First-principles data

compound  symmetry  system  functional  remark  result
Zn$_4$SSe$_3$  P3m1  6 GPa  HSE  -  unit-cell edge length a 3.872 Å; c lattice constant 12.74 Å; ρ 5.326 g/cm³; mean nearest-neighbour distance 2.360 Å; smallest first-neighbour distance of selenium 2.390 Å; maximum first-shell bond length around selenium 2.413 Å
SrB$_2$S$_4$  P2$_1$/c  (001) slab, terminated by Sr over BS, from the bulk band edges  HSE  -  surface ionization potential 5.91 eV
KZnAs  P63/mmc  (11-22) surface  r²SCAN+rVV10  -  surface energy per unit area 0.65 J/m^2
PdNi$_3$Si$_2$  P$\bar{6}$m2  -  GGA-PBEsol  -  enthalpy of formation -0.49 eV/atom
FeNi2Te4  C2/m  +1% biaxial strain in the (001) plane  CHGNet 0.3.0 (machine-learned potential)  -  lowest q = 0 optical phonon frequency ν$_{opt}$ (minus sign if imaginary) 40.43 cm-1
K$_3$Sm$_2$HoTe$_6$  C2/m  -  r²SCAN+rVV10  4f levels left out  energy above the ground-state hull 1 meV per atom; ρ 5.25 g/cm³; spin-orbit-corrected formation energy per atom -1.649 eV/atom
ZnGaAl$_{14}$  Amm2  -  r²SCAN  -  N_3d(E$_F$) of Zn in states/(eV·Zn atom) 0.018; N_4s(E$_F$) of Ga in states/(eV·Ga atom) 0.10; N_4p(E$_F$) of Ga in states/(eV·Ga atom) 0.26; N_3p(E$_F$) of Al in states/(eV·Al atom) 0.25
Pr$_2$Ru$_2$O$_7$ pyrochlore  -  -  r²SCAN shifted to the HSE06 gap  -  direct absorption coefficient at 589 nm 19 per μm; ideal solar cell efficiency for a 0.5 μm thick absorber with direct absorption only 24.7 %
Sr$_5$SeS$_4$  C2/m  Tb at the Sr position (TbSr), 4i site at (0.4, 0, 0.6)  r²SCAN+rVV10 with HSE06 band edges  further charges may be stable; 4f levels left out  (+/0) defect level above the top of the valence band 3.24 eV; (+/0) defect level below the bottom of the conduction band 0.05 eV
HgZn$_3$SeTe$_3$  Pmm2  -  HSE  -  mean atomic volume 28.9 A^3/atom
CoGa$_2$F$_9$  C2/m  -  r²SCAN+U  -  m*$_h$,b 3.1 mₑ
CrNiRhIr  Pmm2  -  r²SCAN  -  Ir 5d orbital occupancy per atom 7.9; occupied Ir 5d band center relative to the Fermi level -3.51 eV
MgFe$_6$As$_4$  P$\bar{6}$m2  -  PET-OMat-S (machine-learned potential)  -  enthalpy of formation -0.15 eV/atom
DyMn$_6$Ge$_6$  P6/mmm  -  r²SCAN  -  Drude plasma energy ħΩ_p 2.05 eV; root-mean-square Fermi velocity 3.20 ×10⁵ m/s; ρλ 39.0 ×10⁻¹⁶ Ω m²; minimum unscreened plasma frequency 1.25 eV; highest plasma frequency ω$_p$ in any direction 2.35 eV; product of resistivity and electron mean free path along the most favourable axis 30.3 ×10⁻¹⁶ Ω m²
Na2PbHfCl8  P2/m  -  r²SCAN+rVV10  -  average electron effective mass 1.90 mₑ
La2Pt4CuAl3  P-4m2  -  r²SCAN  elastically unstable  elastic modulus c$_{11}$ 145 GPa; elastic modulus c$_{12}$ 87.4 GPa; elastic modulus c$_{13}$ 116 GPa; elastic modulus c$_{33}$ 164 GPa; elastic modulus c$_{44}$ 45.0 GPa; elastic modulus c$_{66}$ -13.3 GPa
wurtzite AlN  P63mc  Ge on Al's site next to Sc on Al's site  r²SCAN  -  metastable (+/0) defect level above the top of the valence band 4.22 eV; metastable (0/-) defect level above the top of the valence band 3.78 eV
PrCo2P2 (praseodymium cobalt phosphide)  I4/mmm, tetragonal  -  r²SCAN  -  mean Bader atomic volume of praseodymium 19.1 Å^3; mean Bader atomic volume of cobalt 11.3 Å^3; mean Bader atomic volume of phosphorus 17.6 Å^3
Mg$_2$Zn$_3$Se$_2$Te$_3$  R3m  -  EV93  -  directionally averaged hole effective mass (harmonic mean) 0.372 mₑ
BiCu$_2$Te$_2$  P6$_3$/mmc  -  r²SCAN+rVV10  -  bare conduction-electron plasma energy E$_p$ 3.37 eV; lowest volume plasmon energy E$_p$ 16.23 eV; solar absorptance α$_s$ (opaque) 42 %; daylight transmittance of a 10 nm film 16 %; width of the hyperbolic region 0.00 eV; average interband contribution to Im(ε) in the 800–2500 nm range 24
SrZn2SnGe  I4mm  on the lattice of SrZn2GaGe  GGA-PBEsol  -  ρλ along the c-axis 20.23 10⁻¹⁶ Ω m²
YZrPt  P4/nmm  -  GGA-PBEsol  -  density of states within about 0.2 eV of the Fermi energy 0.926 states/eV per atom; VRH shear modulus G 30.79 GPa; VRH Young's modulus 83.78 GPa; second-order elastic constant C$_{11}$ 143.4 GPa; second-order elastic constant C$_{12}$ 59.01 GPa; second-order elastic constant C$_{13}$ 85.40 GPa
RuZnSi4  I4/mcm  -  r²SCAN  -  Ru 4d orbital occupancy per atom 7.6; occupied Ru 4d band center relative to the Fermi level -4.05 eV; Zn 3d orbital occupancy per atom 9.9; occupied Zn 3d band center relative to the Fermi level -8.37 eV; Si 3p orbital occupancy per atom 2.8; occupied Si 3p band center relative to the Fermi level -4.88 eV
Ca2HfPt4Ga3  P-4m2  -  r²SCAN  -  interband contribution to ε$_2$ at 0.5 eV 78; interband contribution to ε$_2$ at 0.75 eV 60; interband contribution to ε$_2$ at 1 eV 38; interband contribution to ε$_2$ at 1.25 eV 26; interband contribution to ε$_2$ at 1.5 eV 26; interband contribution to ε$_2$ at 2 eV 15
TiRu$_3$Ga$_2$  P4/mmm  -  r²SCAN  -  bulk modulus B 228 GPa
KLiCoO3  Cmcm  -  r²SCAN+U shifted to the HSE06 gap  -  static refractive index n(0) 2.19; clamped-ion dielectric permittivity ε(∞) 4.78; 589 nm refractive index 2.53; birefringence in the long-wavelength limit 0.230; birefringence at a wavelength of 589 nm 0.434; lowest photon energy with direct absorption coefficient α$_{dir}$ ≥ 1 μm⁻¹ 2.19 eV
Mg$_6$MnVO$_8$  P4/mmm  at a temperature of 600 K  r²SCAN+U  -  phononic part of the thermal conductivity 12 W m-1 K-1; phonon thermal conductivity of the isotopically pure crystal 12 W m-1 K-1; lattice thermal conductivity at a grain size of 100 nm 7.3 W m-1 K-1; thermal diffusivity of the lattice 3.0 mm²/s; constant-volume heat capacity 3.99 MJ/(m³ K); heat-capacity-weighted anharmonic phonon linewidth as a percentage of frequency 2.6
Ca$_7$Ag$_2$Au$_2$  Imm2  -  r²SCAN  -  interband contribution to ε$_2$ at 3 eV 2.8; interband contribution to ε$_2$ at 5 eV 3.4
Ag$_2$HgSiTe$_2$Se$_2$  C2  -  r²SCANh  -  enthalpy of formation -0.26 eV/atom
Mg$_3$Te$_2$Se  Cc  F at the Te position (FTe), 4a position (0.39, 0.08, 0.14), optimal growth conditions for forming this defect  r²SCAN+rVV10 with HSE06 band edges  -  defect formation enthalpy with the Fermi energy at midgap 1.32 eV
Co$_2$Cu$_2$Ni  C2/m  -  GGA-PBEsol  -  density of states within about 0.4 eV of the Fermi energy 0.989 states/eV per atom; spin polarisation in the vicinity of the Fermi level -63.22 %; VRH shear modulus G 87.64 GPa; VRH Young's modulus 229.9 GPa; highest phonon frequency at q = 0 for the cell used in the calculation 278.0 cm-1; maximum atom-resolved spin moment 1.660 μ_B
CdSnO$_3$  R$\bar{3}$c  -  optB86b-vdW  doubtful: it includes the strain energy of another functional's geometry  relative total energy (R$\bar{3}$ phase taken as zero) 26.35 meV per atom